Calculated properties

Compound & Symmetry & Theory & Powder SHG coefficient [pm/V] & Maximum SHG coefficient d for parallel pump and harmonic polarizations [pm/V] & Miller's delta [pm/V] \\
\hline
SrYAl3O7 & Cmm2 & r2SCAN & 0.26 & 0.35 & 0.030 \\
rhombohedral Al2CaAs2O7 & #155 & r2SCAN & 1.19 & 1.73 & 0.142 \\
tetragonal niobium(V) oxychloride (NbOCl3) & #113 & r2SCAN & 0.22 & 0.30 & 0.009 \\
rhombohedral LaSrAsS & #160 & r2SCAN & 17.2 & 23.9 & 0.059 \\
orthorhombic Sn2Al2S5 & #33 & r2SCAN & 13.6 & 22.9 & 0.069 \\
tetragonal ZnMgSi2As4 & #82 & r2SCAN & 66.7 & 91.2 & 0.095 \\
rhombohedral NbCu3Te3S & #160 & r2SCAN & 28.8 & 42.0 & 0.063 \\